formula  symmetry  case  theory  lattice thermal conductivity [W/(m K)]  isotopically pure lattice thermal conductivity [W/(m K)]  lattice thermal conductivity in 100 nm grains [W/(m K)]  lattice thermal diffusivity [mm²/s]  isochoric heat capacity [MJ/(m³ K)]  heat capacity weighted anharmonic linewidth percent of frequency
Ba2Sc2O5  Pbam  at 300 K  r2SCAN  4.2  4.2  3.0  1.9  2.20  2.5